Compound; Space group; Functional; Result
Y3Ru2Si3; No. 63; r²SCAN; "unit cell volume (Z = 4) 617.0 Å³; volume per atom 19.28 Å³"
LiIn; No. 221; PET-MAD-S 1.6 (machine-learned potential); "unit cell volume (2 atoms) 38.23 Å³; volume per atom 19.12 Å³"
SmCoGa2; No. 65; r²SCAN; "unit cell volume 296.8 Å³; number of formula units Z 4; volume per atom 18.55 Å³"
SnCdTe2; R3m; PBE+D3(BJ); unit cell volume (hexagonal axes, 12 atoms) 418.5 Å³
ordered K0.5Na0.5NbSe3; No. 35; MACE-MPA-0 (machine-learned potential); "unit cell volume 541.3 Å³; number of atoms in the cell 20"
thortveitite-type Ca2As2O7; No. 12; r²SCAN; "unit cell volume 316.8 Å³; number of atoms in the cell 22; volume per atom 14.40 Å³"
PbGe3Te4; Cm; PET-OMat-S (machine-learned potential); "cell volume V 486.7 Å³; number of formula units Z 2"
hcp Ru; -; PET-OMAD-S (machine-learned potential); "volume of the conventional unit cell (2 atoms) 26.62 Å³; volume per atom 13.31 Å³"
MgMoO4; No. 13; r2SCAN+rVV10; "volume of the conventional unit cell 145.0 Å³; number of atoms in the cell 12; volume per atom 12.08 Å³"
ZrTiCu; No. 107; GGA-PBEsol; "unit cell volume (Z = 2) 100.4 Å³; volume per atom 16.73 Å³"
Bi2Te3; No. 166; LDA; "unit-cell volume (hexagonal axes) 493.5 Å³; number of atoms in the cell 15"
TaTe4; P4/mcc; r2SCAN+D3(BJ)-ATM; unit cell volume (10 atoms) 296.0 Å³
BaB2HfO6; No. 148; mBEEF; volume of the unit cell (hexagonal axes, Z = 3) 393.5 Å³
SnSi7; No. 8; GGA-PBEsol; "cell volume 345.1 Å³; number of formula units Z 2"
Cs2TeSeS; Pnma; r2SCAN+rVV10; cell volume V (Z = 4) 733.6 Å³
Ag2SiS3; No. 14; SevenNet-l3i5 (machine-learned potential); unit cell volume (24 atoms) 532.7 Å³